DFT results

Formula	Symmetry	System	measured	Method	Remark	Result
GaMn2Ge	I4mm, no. 107	-	-	PBEsol	without LO-TO splitting	top zone-centre optical mode 383 1/cm
V2Cr2OF6	Fd-3m, no. 227	-	-	r²SCAN+U shifted to the HSE06 gap	-	refractive index n (λ → ∞) 1.77; electronic contribution to the dielectric constant 3.13; refractive index at 589 nm 1.86; photon energy at which the direct absorption coefficient reaches 1 μm⁻¹ 2.50 eV; calculated absorption onset energy minus bandgap 0.34 eV; photon energy at which the direct absorption coefficient reaches 10 μm⁻¹ 3.10 eV
TmCsS2	R-3m, no. 166	at T = 300 K	-	r²SCAN+rVV10	-	upper cut-off frequency enclosing 50% of the integrated spectral thermal conductivity κ(ω) 50 1/cm; upper cut-off frequency enclosing 90% of the integrated spectral thermal conductivity κ(ω) 107 1/cm
lutetium dodecaboride (LuB12)	Fm-3m, no. 225	(001) facet, 11.1 Å slab	LuB12 (phase not stated): work function 4.3 eV (compact sample, effective value at 1900 K, thermionic emission)	HSE06	-	E_vac − EF 5.48 eV
barium aluminosilicate (BaAl2Si2O8)	P-3m1, no. 164	-	-	r2SCAN	-	electric field gradient Vzz at Ba 9.74 ×10²¹ V/m²; quadrupole asymmetry parameter for barium 0.00; magnitude of the Ba quadrupole coupling constant 55.6 MHz; highest nuclear quadrupole resonance frequency of barium 27.8 MHz; electric field gradient Vzz at Al -0.71 ×10²¹ V/m²; quadrupole asymmetry parameter for aluminum 0.00
Ca2SrO3	P-3m1, no. 164	Sr_i, under the most favorable growth conditions for the defect	-	r²SCAN with HSE06 band edges	-	charge-state 0 formation energy (EF at the VB maximum) 8.53 eV
GaY2Se	R-3m, no. 166	-	-	r2SCAN	-	electric field gradient Vzz at Se -0.32 ×10²¹ V/m²; quadrupole asymmetry parameter for selenium 0.00
MoHfO4	I4_1/amd, no. 141	Cr_Mo, 1 in every 4 substituted	-	r2SCAN	-	calculated widest DOS gap near the Fermi level EF 0.572 eV; calculated energy gap between occupied and unoccupied states 0.369 eV
4H-niobium diselenide	-	-	-	r²SCAN+rVV10	-	NN Nb–Se separation 2.60 Å
ilmenite-type MgSnO3	R-3	-	-	G₀W₀@r²SCAN	-	calculated difference between the direct and fundamental G0W0 band gaps without excitonic effects 0.23 eV
NaLiMgCl4	Imma	-	-	r²SCAN shifted to the HSE06 gap	-	photon energy at which the direct absorption coefficient reaches 1 μm⁻¹ 6.64 eV; calculated absorption onset energy minus bandgap 0.10 eV; photon energy at which the direct absorption coefficient reaches 10 μm⁻¹ 7.75 eV; α at 589 nm (direct transitions only) 0.00 per μm; maximum theoretical PV efficiency for a 0.5-micrometer-thick absorber (direct absorption only) 0.0 %
SnInPd2Ba	P4/nmm, no. 129	-	-	r2SCAN	-	hyperbolic window width 0.00 eV; ⟨ε2^inter⟩ (800–2500 nm) 39